According to r²SCAN+rVV10, C2H2N8O3Pb in No. 15 has an energy above hull of 492 meV/atom, a cohesive energy of 4.46 eV/atom, a density of 3.91 g/cm³ and a formation energy with spin-orbit coupling of -0.053 eV/atom.

According to DFT-r2SCAN, AsO4Sm in No. 141 (remark: 4f levels left out) has an energy above hull of 0.0 meV/atom and a density of 5.79 g/cm³.

At the DFT-r2SCAN level, BaMnO6Pu in No. 163 shows an energy above hull of 72 meV/atom, a cohesive energy of 5.45 eV/atom, a density of 6.32 g/cm³ and a formation energy with spin-orbit coupling of -2.671 eV/atom.

At the DFT-r2SCAN level, CuGeLa3S7 in No. 173 shows an energy above hull of 0.0 meV/atom, a cohesive energy of 5.16 eV/atom and a density of 4.69 g/cm³.

According to r²SCAN+rVV10, Na2MnGeSe4 in I-4 has an energy above hull of 28 meV/atom, a cohesive energy of 3.45 eV/atom and a density of 3.87 g/cm³.

At the r²SCAN+U level, Na2CrNpO6 in P21/c shows an energy above hull of 136 meV/atom and a density of 6.08 g/cm³.

According to DFT-r2SCAN, Ge2KLuO6 in No. 15 has an energy above hull of 0.0 meV/atom, a cohesive energy of 5.44 eV/atom and a density of 5.41 g/cm³.

According to r²SCAN+rVV10, CsCl-type IRb in No. 221 has an energy above hull of 0.0 meV/atom, a cohesive energy of 2.85 eV/atom, a density of 4.23 g/cm³ and a formation energy with spin-orbit coupling of -1.696 eV/atom. Experimentally, IRb (Fm-3m) has a cohesive energy of 125.5 kcal/mol, or 2.721 eV per atom (298 K) and a formation enthalpy of -332 kJ/mol (298 K). Experimentally, IRb (cubic, Fm-3m) has a density of 3.55 g/cm³ (298 K).

At the r²SCAN+rVV10 level, C8H7ClO3 in No. 4 shows an energy above hull of 232 meV/atom, a cohesive energy of 4.99 eV/atom and a density of 1.60 g/cm³.

At the r²SCAN+U level, MgMnSnO4 in Imma shows an energy above hull of 0.0 meV/atom, a density of 5.17 g/cm³ and a formation energy with spin-orbit coupling of -2.306 eV/atom.

According to DFT-r2SCAN, LiAc4RhO8 in Cmmm has an energy above hull of 13 meV/atom, a cohesive energy of 6.10 eV/atom, a density of 8.43 g/cm³ and a formation energy with spin-orbit coupling of -2.966 eV/atom.

At the DFT-r2SCAN level, CsF6NaSe in No. 149 shows an energy above hull of 75 meV/atom, a cohesive energy of 3.40 eV/atom and a density of 3.18 g/cm³.

According to r²SCAN+U, Ca3Mo2Si3O12 in Ia-3d has an energy above hull of 0.0 meV/atom and a density of 4.21 g/cm³.

At the r²SCAN+U level, NbO6PaV in No. 163 shows an energy above hull of 94 meV/atom, a density of 7.09 g/cm³ and a formation energy with spin-orbit coupling of -3.149 eV/atom.

According to DFT-r2SCAN, BaSrBiSbO6 in P-1 has an energy above hull of 19 meV/atom, a cohesive energy of 4.79 eV/atom, a density of 7.09 g/cm³ and a formation energy with spin-orbit coupling of -2.168 eV/atom.

At the r²SCAN+rVV10 level, TlSmGeS4 in P21/m (remark: 4f levels left out) shows an energy above hull of 0.0 meV/atom, a density of 5.28 g/cm³ and a formation energy with spin-orbit coupling of -1.166 eV/atom.

At the r²SCAN+U level, Ba3LaPu2O9 in P3m1 shows an energy above hull of 61 meV/atom and a density of 7.37 g/cm³.

According to DFT-r2SCAN, As2CeO6Rb2 in No. 164 has an energy above hull of 28 meV/atom, a cohesive energy of 4.75 eV/atom and a density of 4.04 g/cm³.

At the r²SCAN+rVV10 level, C15H17N5S2 in No. 2 shows an energy above hull of 202 meV/atom, a cohesive energy of 4.78 eV/atom and a density of 1.48 g/cm³.

According to r²SCAN+rVV10, CsKSn2Bi2 in P3m1 has an energy above hull of 7 meV/atom, a cohesive energy of 2.65 eV/atom, a density of 5.70 g/cm³ and a formation energy with spin-orbit coupling of -0.353 eV/atom.

At the r²SCAN+U level, F6FeFr3 in No. 225 shows an energy above hull of 0.0 meV/atom, a density of 6.22 g/cm³ and a formation energy with spin-orbit coupling of -2.864 eV/atom.

At the r²SCAN+rVV10 level, Na3(NO3)(SO4)·H2O in No. 11 shows an energy above hull of 4 meV/atom, a cohesive energy of 4.08 eV/atom and a density of 2.28 g/cm³. Experiment gives it a density of 2.2 g/cm³ (darapskite, 293 K).

At the DFT-r2SCAN level, BaF6Ru in No. 166 shows an energy above hull of 0.0 meV/atom, a cohesive energy of 4.62 eV/atom and a density of 5.01 g/cm³.

At the r²SCAN+rVV10 level, Br5RbTl4 in No. 71 shows an energy above hull of 29 meV/atom, a cohesive energy of 2.90 eV/atom, a density of 5.89 g/cm³ and a formation energy with spin-orbit coupling of -1.064 eV/atom.

At the r²SCAN+rVV10 level, K3InAs2 in Ibam shows an energy above hull of 0.0 meV/atom, a cohesive energy of 2.53 eV/atom and a density of 3.21 g/cm³.

At the DFT-r2SCAN level, Ho2O3 in No. 12 (remark: 4f levels left out) shows an energy above hull of 31 meV/atom and a density of 9.36 g/cm³. Experimentally, Ho2O3 (cubic, Ia-3) has a density of 8.41 g/cm³ (theoretical density).

At the DFT-r2SCAN level, Na2O6PuTl in No. 14 shows an energy above hull of 48 meV/atom, a cohesive energy of 4.33 eV/atom, a density of 7.18 g/cm³ and a formation energy with spin-orbit coupling of -1.923 eV/atom.

At the DFT-r2SCAN level, AcO2PU in No. 63 shows an energy above hull of 0.0 meV/atom, a cohesive energy of 6.56 eV/atom, a density of 9.08 g/cm³ and a formation energy with spin-orbit coupling of -2.966 eV/atom.

According to r²SCAN+rVV10, F6GeHg3S2 in No. 164 has an energy above hull of 55 meV/atom, a cohesive energy of 3.16 eV/atom, a density of 6.62 g/cm³ and a formation energy with spin-orbit coupling of -1.681 eV/atom.

At the r²SCAN+U level, GeNiO6Sb in No. 163 shows an energy above hull of 171 meV/atom, a density of 6.10 g/cm³ and a formation energy with spin-orbit coupling of -1.421 eV/atom.

According to DFT-r2SCAN, AlCaGdO4 in No. 107 has an energy above hull of 5 meV/atom, a cohesive energy of 6.48 eV/atom and a density of 6.02 g/cm³.

At the r²SCAN+rVV10 level, Tl4ErY3S8 in R-3m (remark: 4f levels left out) shows an energy above hull of 0.0 meV/atom, a density of 6.11 g/cm³ and a formation energy with spin-orbit coupling of -1.705 eV/atom.